{"formula": "KCuZrSe3", "sg": "Cmcm", "case": "Cu vacancy, in the growth that favours it most", "xc": "r2SCAN with HSE06 band edges", "E_form (EF at midgap) [eV]": -0.12}
{"formula": "Ag2CdSnS4", "sg": "Pc", "case": "N on S's site, site 2a at 0.86 0.18 0.5, in the growth that favours it most", "xc": "r2SCAN+rVV10 with HSE06 band edges", "E_form (EF at midgap) [eV]": 3.60}
{"formula": "BaGa₂Ge₂O₈", "sg": "P2₁/c", "case": "silicon at the gallium position (SiGa), Wyckoff 4e, fractional coordinates (0.07, 0.69, 0.06), defect formation energy minimized over allowed chemical potentials", "xc": "r2SCAN with HSE06 band edges", "E_form (EF at midgap) [eV]": -0.78}
{"formula": "rutile titanium dioxide", "sg": "P4₂/mnm", "case": "cobalt at the titanium position (CoTi), at the defect's most favorable μ limit", "xc": "r2SCAN with HSE06 band edges", "E_form (EF at midgap) [eV]": 0.67}